r2SCAN run on BaMg2O3 (space group C2/m) finished: unit cell volume (Z = 4) = 384.7 Å³
r2SCAN run on monoclinic Sc₂Hf (space group C2/m) finished: cell volume V = 285.1 Å³, number of formula units Z = 4, volume per atom = 23.76 Å³
HSE06 run on tetragonal Ca₂TaO₄ (space group I4/mmm) finished: unit cell volume (14 atoms) = 188.3 Å³
r2SCAN+U run on monoclinic Li₂Mn₃NbO₈ (space group C2/m) finished: volume of the unit cell = 306.3 Å³, number of atoms in the cell = 28
r2SCAN+rVV10 run on monoclinic CsAg₃Se₂ (space group C2/m) finished: unit cell volume = 613.9 Å³, number of atoms in the cell = 24, volume per atom = 25.58 Å³
r2SCAN run on BaCu2P2 (space group P4/nmm) finished: volume of the conventional unit cell (10 atoms) = 182.5 Å³
r2SCAN+rVV10 run on monoclinic TbTm₄OsTe₄ (space group Cm) finished: unit cell volume = 562.0 Å³, number of formula units Z = 2, volume per atom = 28.10 Å³
PBEsol run on monoclinic ordered Bi₂S₂.₅Se₀.₅ (space group C2/m) finished: unit cell volume (20 atoms) = 562.3 Å³